Calculated properties

| Formula | Symmetry | Functional | Result |
|---|---|---|---|
| CuSbS | Pnma | r²SCAN | electric field gradient (EFG) V_zz at copper nuclei 6.26 ×10²¹ V/m²; EFG asymmetry parameter η at the Cu site 0.37; magnitude of C_Q(Cu) 33.3 MHz; highest pure quadrupole resonance frequency of copper 17.0 MHz; electric field gradient (EFG) V_zz at antimony nuclei 25.3 ×10²¹ V/m²; EFG asymmetry parameter η at the Sb site 0.67 |
| Ti6TaPt5 | P2/m | r²SCAN | electric field gradient (EFG) V_zz at tantalum nuclei -5.33 ×10²¹ V/m²; EFG asymmetry parameter η at the Ta site 0.30; magnitude of C_Q(Ta) 409 MHz; highest pure quadrupole resonance frequency of tantalum 86.8 MHz |